Calculated properties

According to r2SCAN, CaRhF5 (C2/c) has a formation energy relative to the convex hull of 33 meV per atom, a cohesive energy of 4.52 eV/atom and a density of 3.82 g/cm3.

At the r2SCAN level, intermetallic Ni3RhIr (P-1, no. 2) shows a total magnetic moment per atom of 0.74 Bohr magnetons per atom.